Calculated properties

compound  symmetry  case  functional  remark  hole effective mass (harmonic mean over directions) [m_e]
layered LiNbO2  -  +1.5% uniaxial strain along [1-100]  mTASK  -  0.635
Ho2CN2O2  P-3m1  at 20 GPa  DFT-r2SCAN  doubtful  6.534
HfSiO4  Cmmm  on the lattice of TiSiO4  DFT-PBEsol  -  1.585
LuBiO4  P2/c  -  DFT-r2SCAN  doubtful  1.227